DFT results

We ran PBEsol on Fe$_2$CuAl$_3$ (space group P4/mmm) (uniaxial strain ε = -1.5% along [110]) and found that its lattice parameter a is 2.875 angstrom, its cell length c is 8.560 angstrom, its mass density is 6.012 g/cc, its average nearest-neighbor distance is 2.438 angstrom, its shortest Al–X distance (X in the first shell) is 2.401 angstrom and its d$_{max}$ from Al to its first coordination shell is 3.107 angstrom.

When Sn3Ge4C (space group P3m1) (+1% uniaxial strain along [0001]) is calculated with r²SCAN, the lattice parameter a is 4.042 angstrom, the cell length c is 13.66 angstrom, the mass density is 5.657 g/cc, the average nearest-neighbor distance is 2.392 angstrom, the shortest C–X distance (X in the first shell) is 2.020 angstrom and the d$_{max}$ from C to its first coordination shell is 2.020 angstrom.

We ran r²SCAN on mercury at the zinc position in ScHfZnIn (space group P4mm) (1/8 substitution) and found that its lattice parameter a is 3.152 angstrom, its cell length c is 8.071 angstrom, its average distance from the impurity site to the 12 nearest atoms is 3.021 angstrom and its relative change in volume per atom is 0.989 %.

When CrV$_2$S$_4$ (space group P-1) is calculated with PBEsol, the lattice parameter a is 3.167 angstrom, the b-axis lattice constant is 5.763 angstrom, the cell length c is 6.289 angstrom, the mass density is 4.664 g/cc and the average nearest-neighbor distance is 2.307 angstrom.